| crystal | symmetry | functional | remark | result |
|---|---|---|---|---|
| rock-salt germanium selenide | Fm-3m | r²SCAN | doubtful: the cell's symmetry or starting geometry may have kept it from a lower structure | unit cell volume 177.6 Å³; number of formula units Z 4; volume per atom 22.20 Å³ |
| Cs2Li4BrCl5 | I-42m | PBEsol | - | unit cell volume (Z = 2) 607.0 Å³ |
| NbAs | I41md | PBEsol | - | unit cell volume 137.0 Å³; number of atoms in the cell 8 |
| TmNiO3 | P21/c | r²SCAN+U | - | unit cell volume (20 atoms) 205.2 Å³ |
| SnPtSSe3 | Cm | rev-vdW-DF2 | - | unit cell volume (Z = 2) 277.4 Å³ |
| SeO2 | P21 | rev-vdW-DF2 | - | unit cell volume 91.21 Å³; number of formula units Z 2; volume per atom 15.20 Å³ |
| NiCo3U4 | R3m | r²SCAN | - | unit cell volume (hexagonal axes, Z = 3) 359.0 Å³ |
| AlInS3 | P6_3/mmc | PBEsol | - | unit cell volume 204.1 Å³; number of formula units Z 2; volume per atom 20.41 Å³ |